First-principles data

Q: What does EAM (force field) give for tetragonal Pt₃Fe₂Mo (#123)?
A: The conventional cell volume (Z = 1) is 82.75 Å³.

Task: estimate the r2SCANh result for CuAu-ordered Ga₀.₅Al₀.₅As.
Answer: volume of the conventional unit cell 90.76 Å³ and number of atoms in the cell 4

Task: estimate the DFT-HSE06 result for tetragonal NaMn₆O₁₂P (#142).
Answer: volume of the unit cell (160 atoms) 1659 Å³

Task: estimate the MACE-MPA-0 (machine-learned potential) result for post-aragonite strontium carbonate.
Answer: cell volume V (Z = 2) 123.0 Å³

Q: What does DFT-r2SCAN give for orthorhombic RhSc₃Y₃Si₂ (#38)?
A: The unit-cell volume (Z = 2) is 407.2 Å³.

Q: What does r2SCAN+U give for CoNb2O6 (C2/c)?
A: The unit-cell volume (Z = 4) is 424.4 Å³.

Q: What does LAK give for tetragonal BeCP₂ (#122)?
A: The cell volume V is 624.8 Å³ and the number of formula units Z is 8.

Q: What does DFT-r2SCAN give for triclinic SnFeLa₄ (#2)?
A: The volume of the conventional unit cell is 376.3 Å³ and the number of atoms in the cell is 12.

Q: What does r2SCAN+D4 give for tetragonal PCl₆ (#87)?
A: The unit cell volume is 997.1 Å³ and the number of atoms in the cell is 28.

Task: estimate the DFT-r2SCAN result for rhombohedral In₄ScN₅ (#160).
Answer: unit cell volume (hexagonal axes) 444.9 Å³, number of formula units Z 3 and volume per atom 14.83 Å³

Task: estimate the DFT-PBEsol result for tetragonal CuNiHf (#107).
Answer: unit cell volume (6 atoms) 84.89 Å³ and volume per atom 14.15 Å³

Task: estimate the PET-OMAD-S (machine-learned potential) result for monoclinic HfSn₂GeAs₄ (#8).
Answer: unit cell volume (16 atoms) 451.6 Å³ and volume per atom 28.22 Å³